orthorhombic TmAgTe2 in Pmc2_1, no. 26 by r2SCAN+rVV10 (remark: 4f moments left out) -> magnetization M 0.00 μB/atom
LiPb2FeO4 in C2 by r2SCAN+U -> magnetization M 0.00 μB/atom
tetragonal gallium antimonide (GaSb) in P4/mmm, no. 123, (110)-oriented surface, 11.6 Å film by PBEsol+D3(BJ) (remark: doubtful: it includes the strain energy of another functional's geometry) -> surface energy σ 0.79 J/m²
YBi2O3Cl3 in P21/m by r2SCAN+D4 -> min. optical phonon freq. (Γ point) 59 cm^-1, wavenumber of the highest vibrational mode at the Brillouin zone center with TO–LO splitting 565 cm^-1, lowest principal static relative permittivity 9.83
trigonal CaSi2Ge2 in P-3m1, no. 164 by DFT-PBEsol -> product of resistivity and electron mean free path along the c direction 30.52 10⁻¹⁶ Ω m²
2H-lead(II) iodide by vdW-DF3-opt2 -> ρ_calc 6.10 g cm⁻³, energy above the lowest-energy combination of other phases -625 meV per atom; vs experimental value: density 6.12 g/cm³ (specific gravity)
tetragonal Hf2Ge in I4/mcm, no. 140, +1.5% biaxial strain in the (001) plane by SevenNet-l3i5 (machine-learned potential) -> mean atomic volume 19.8 Å3/atom
orthorhombic RuPtCu2Al8 in C222, no. 21, neutral platinum on the copper site (Pt_{Cu}) (next to 8 Al and 2 Ru), 36-atom cell by DFT (LDA) -> average DOS within approximately ±0.4 eV of the Fermi level 0.417 states/eV per atom